Calculated properties

| formula | functional | cohesive energy E_coh from ACFDT-RPA [eV atom⁻¹] | RPA-calculated E_form [eV atom⁻¹] |
|---|---|---|---|
| 1:2 ordered perovskite Ba3CaTa2O9 | the RPA on formation and cohesion (on r²SCAN's orbitals) | 6.35 | -3.33 |